Calculated properties

hybrid DFT (HSE06) predicts that LaCe₂Y₃S₆ [C2/m, monoclinic] has a calculated band gap of 0.00 eV.

r2SCAN+SOC predicts that CsRb₂Au₃Br₆ [C2/m, monoclinic] (on the lattice of CsK2Au3Br6) has a calculated band gap of 3.34 eV.

r2SCAN+rVV10 predicts that CsNaY₃(O₂)F₉ [P6̄m2, hexagonal] has a calculated band gap of 4.82 eV.

LAK predicts that Na₂C₂ [Immm, orthorhombic] has a calculated band gap of 3.80 eV.